Simulation summary

CuInGa2 in Cmcm / r2SCAN meta-GGA / unscreened Drude plasma energy: 8.33 eV / lowest of the three principal unscreened plasma energies: 7.62 eV / ħω of the lowest plasmon: 13.18 eV / plasmonic figure of merit −ε′/ε″ at 633 nm: 1.6 / total solar absorptance of an opaque surface: 15 % / visible light transmission (VLT) through a 10 nm film: 12 %
CuBSeS in Cc, holes / r2SCAN + SOC / Seebeck coefficient at 900 K and a carrier concentration of 1e+18 cm⁻³: 668 μV K⁻¹ / Seebeck coefficient at 900 K and a carrier concentration of 1e+19 cm⁻³: 470 μV K⁻¹ / Seebeck coefficient at 900 K and a carrier concentration of 1e+20 cm⁻³: 284 μV K⁻¹ / Seebeck coefficient at 900 K and a carrier concentration of 1e+21 cm⁻³: 142 μV K⁻¹
CuGe12Si16P3 in #1, O_i defect / r2SCAN meta-GGA / relaxation volume of one O interstitial: 11.7 Å3 / total magnetic moment of the cell with one extra O atom relative to the pristine cell: 0.00 Bohr magnetons
Ca2MgPtAl3Ge2 in Amm2 / r2SCAN meta-GGA / bulk modulus K: 80 GPa